Simulation summary

DFT-r2SCAN predicts that Mg2Pd5In [Pbam] has a cell volume V (16 atoms) of 253.0 Å³. DFT-r2SCAN gives Sr4ZnCdSn4O2S12 [P-4] a unit cell volume of 613.6 Å³ and a number of formula units Z of 1.